Compound  Symmetry  Theory  Result
HfZr$_{3}$CN$_{2}$  #5  PET-MAD-S 1.6 (machine-learned potential)  volume of the conventional unit cell (Z = 2) 196.9 Å³
CuAgSO$_{4}$  #82  DFT (r2SCAN)  volume of the conventional unit cell (Z = 2) 185.7 Å³
B2 PdCu  #221  AM05  volume of the conventional unit cell 25.93 Å³; number of atoms in the cell 2
GeSb$_{2}$Se$_{4}$  #160  rev-vdW-DF2  volume of the conventional unit cell (hexagonal axes) 545.8 Å³; number of formula units Z 3
zinc-blende CdS  F-43m  GAM  volume of the conventional unit cell 215.6 Å³; number of atoms in the cell 8
Sb$_{2}$Se$_{2}$Te  #166  rev-vdW-DF2  volume of the conventional unit cell (hexagonal axes) 432.5 Å³; number of formula units Z 3; volume per atom 28.83 Å³
YPt$_{3}$B  #221  DFT (LDA)  volume of the conventional unit cell 77.20 Å³; number of atoms in the cell 5
Li2PO3F  Pnma  hybrid DFT (HSE06)  volume of the conventional unit cell (Z = 4) 307.7 Å³
HfAuAl  #187  DFT (r2SCAN)  volume of the conventional unit cell (3 atoms) 53.98 Å³
Hf$_{4}$N$_{5}$  #87  MACE-MPA-0 (machine-learned potential)  volume of the conventional unit cell (18 atoms) 227.8 Å³
α-Y$_{2}$Si$_{2}$O$_{7}$  #2  DFT (r2SCAN)  volume of the conventional unit cell (44 atoms) 525.8 Å³; volume per atom 11.95 Å³
Mg$_{6}$STe$_{5}$  #156  DFT (PBEsol)  volume of the conventional unit cell 376.9 Å³; number of formula units Z 1